| Formula | Space group | System | Method | Remark | Result |
|---|---|---|---|---|---|
| Ga4In4S3Se5 | P3m1 | V_Ga^{0} defect (next to 1 In and 3 S), 48-atom supercell, elemental reference states | HSE06+D3(BJ) | doubtful: it includes the strain energy of another functional's geometry | formation energy 3.0 eV |
| As4Ba3Pt2Zn2 | P-3m1 | - | r2SCAN+rVV10 | - | volume 25 Å³/atom |
| B7Co12Mg2 | Pm | - | r2SCAN | - | net magnetic moment 0.2 μB/atom |
| Ba2Rh4SbSn3 | P-4m2 | - | r2SCAN | - | formation energy -0.7 eV/atom |
| NZnZr2 | R-3m | (11-20)-oriented surface, thickness t = 6.5 Å | r2SCAN | - | density of states within about 0.2 eV of the Fermi level 0.663 states/eV per atom |
| CaHfMg14 | P-6m2 | - | r2SCAN | - | width of hyperbolic range 0.00 eV; mean interband ε2 from 800 to 2500 nm 63 |
| Li5O5Ta | C2/m | Cl_O defect, lattice site 4i, frac. coords [0.16, 0, 0.82] | r2SCAN with HSE06 band edges | further charges may be stable | transition level above valence band (+1/0) 4.43 eV; transition level below conduction band (+1/0) 0.93 eV |
| AuLa2Mg4Pd | Amm2 | - | r2SCAN | - | elastic constant (C44) 25.8 GPa; elastic constant (C55) 29.3 GPa; elastic constant (C66) 47.0 GPa |
| GeSi7Zr8 | P-1 | - | r2SCAN | - | mean energy of a set of vacancies 2.24 eV |
| AgMg2O6W | P21/c | - | r2SCAN | - | sizes of spin moments (with spin-orbit coupling, Ag) 0.37 μB |
| I3OPa | C2/m | - | r2SCAN+rVV10 | - | electrons per atom (filled shells, Pa 6d) 2.2; band centre from the valence band top (filled shells, Pa 6d) -3.91 eV; electrons per atom (filled shells, Pa 5f) 1.6; band centre from the valence band top (filled shells, Pa 5f) -2.13 eV; electrons per atom (filled shells, O 2p) 4.5; band centre from the valence band top (filled shells, O 2p) -4.80 eV |
| Ca2P3PdZn2 | P63/mmc | - | r2SCAN | - | field gradient Vzz (Ca) -0.44 ×10²¹ V/m²; field gradient's asymmetry (Ca) 0.00; quadrupole coupling size (Ca) 0.435 MHz; highest NQR line (Ca) 0.093 MHz; field gradient Vzz (Zn) 0.93 ×10²¹ V/m²; field gradient's asymmetry (Zn) 0.00 |